DFT results

Sc₃SiC [Pm3̄m] was studied in GGA-PBEsol, where its volume of the unit cell (5 atoms) equals 84.07 Å³.

AgCa₂N [Cmcm] was studied in PET-OMAD-S (machine-learned potential), where its volume of the unit cell (Z = 4) equals 314.3 Å³ and its volume per atom equals 19.64 Å³.

Within r2SCAN meta-GGA, NiFe₇Ta₃Sc [P3m1] is found to have a volume of the unit cell of 163.8 Å³ and a number of formula units Z of 1.

IrMo [P4/mmm] was studied in GGA-PBEsol, where its volume of the unit cell equals 29.06 Å³ and its number of atoms in the cell equals 2.

Within MS-B86bl, AlRe₅ [Cmmm] is found to have a volume of the unit cell of 174.3 Å³ and a number of formula units Z of 2.

PbZnB₂O₆ [P2₁/c] was studied in r2SCAN+rVV10, where its volume of the unit cell equals 405.6 Å³ and its number of atoms in the cell equals 40.

Sc₅GeSe₂S₃ [C2/m] was studied in GGA-PBEsol, where its volume of the unit cell equals 438.0 Å³, its number of atoms in the cell equals 22 and its volume per atom equals 19.91 Å³.

Within r2SCAN meta-GGA, GaRh₂La₂ [P4/mbm] is found to have a volume of the unit cell of 221.1 Å³ and a number of formula units Z of 2.

RuNb₅ [C2/m] was studied in PET-OMAD-S (machine-learned potential), where its volume of the unit cell (12 atoms) equals 201.6 Å³ and its volume per atom equals 16.80 Å³.

Within r2SCAN meta-GGA, TiNb2C [C2/m] is found to have a volume of the unit cell (8 atoms) of 121.7 Å³.

ordered Ba₀.₂₅Ca₀.₇₅Te [P4/mmm] was studied in SevenNet-l3i5+D3(BJ) (machine-learned potential), where its volume of the unit cell (8 atoms) equals 276.9 Å³ and its volume per atom equals 34.61 Å³.

Al₂CuPSe₂ [I4̄m2] was studied in HSE06 hybrid DFT, where its volume of the unit cell (Z = 2) equals 256.5 Å³.